formula; symmetry; functional; result
ZrAgHg2; P4/mmm; GGA-PBE; "unit-cell volume 84.92 Å³; number of formula units Z 1"
MnFeRuNi5; Pmm2; PET-OMat-S (machine-learned potential); "unit cell volume 92.08 Å³; number of atoms in the cell 8"
Co2Pd3Ni; P1; r²SCAN; cell volume (6 atoms) 78.78 Å³
CrMoSi4C6; P3m1; TM; unit cell volume (Z = 1) 129.9 Å³
Sb3O3S; R-3; r²SCAN; unit cell volume (hexagonal axes, 42 atoms) 811.4 Å³
CdZn3Sb8; P21; r2SCAN+rVV10; "unit cell volume 762.2 Å³; number of formula units Z 2; volume per atom 31.76 Å³"
CsKSi2; P23; r²SCAN; "unit cell volume 2275 Å³; number of atoms in the cell 64"
Ba8In5Ta5O27; P-3m1; r²SCAN; cell volume (45 atoms) 639.5 Å³
Hg3Mg5S7Se; P3m1; GGA-PBEsol; unit cell volume (16 atoms) 384.8 Å³
Zn2NCl; R3m; PBE+D3(BJ); "volume of the unit cell (hexagonal axes) 198.0 Å³; number of atoms in the cell 12; volume per atom 16.50 Å³"
PdAsSe; P213; r²SCAN; "volume of the unit cell 231.7 Å³; number of formula units Z 4"
YInSc2Te2; P4mm; r²SCAN; unit cell volume (6 atoms) 159.2 Å³